Calculated properties

Crystal  Symmetry  Method  Convex hull distance ΔE_hull [meV/atom]  Cohesive energy [eV atom⁻¹]  Density [g/cm^3]  Formation energy with SOC [eV atom⁻¹]
Ag2CdSnBr6  #146  r2SCAN+rVV10  42  2.70  5.35  -0.689